Calculated properties

With LC-ωPBE, we obtain for Li2BaCrO4 (I-42m) a volume of the conventional unit cell of 206.5 Å³ and a number of formula units Z of 2.
With r²SCAN, we obtain for La4Al3PtGe4 (C2) a volume of the conventional unit cell of 566.9 Å³ and a number of formula units Z of 2.
Calculations on LiAgCaI4 (Imma) with r2SCAN+rVV10 yield a volume of the conventional unit cell (28 atoms) of 972.4 Å³ and a volume per atom of 34.73 Å³.
With r²SCAN, we obtain for TaV4CoGa4 (P4/m) a volume of the conventional unit cell (Z = 1) of 141.7 Å³ and a volume per atom of 14.17 Å³.
Calculations on Cd5ZnS5Te (Cm) with GGA-PBEsol yield a volume of the conventional unit cell of 546.7 Å³, a number of formula units Z of 2 and a volume per atom of 22.78 Å³.
Calculations on VMo6Cr (Cmmm) with HISS yield a volume of the conventional unit cell of 232.5 Å³, a number of formula units Z of 2 and a volume per atom of 14.53 Å³.
Calculations on ScInTe3 (Cmc21) with r2SCAN+rVV10 yield a volume of the conventional unit cell (20 atoms) of 663.0 Å³.
With r2SCAN+U, we obtain for cryolite-type Na3CuF6 a volume of the conventional unit cell (20 atoms) of 238.6 Å³.
With r²SCAN, we obtain for IrCu3Al6 (P3m1) a volume of the conventional unit cell of 149.2 Å³, a number of formula units Z of 1 and a volume per atom of 14.92 Å³.
Calculations on LaYAg2 (Amm2) with r2SCAN+SOC yield a volume of the conventional unit cell of 213.6 Å³ and a number of formula units Z of 2.
With r²SCAN, we obtain for Sn3NO4F3 (R3) a volume of the conventional unit cell (hexagonal axes) of 576.0 Å³ and a number of atoms in the cell of 33.
With MACE-MPA-0 (machine-learned potential), we obtain for ordered Sn0.8125Si0.1875 (P3m1) a volume of the conventional unit cell (16 atoms) of 519.9 Å³ and a volume per atom of 32.50 Å³.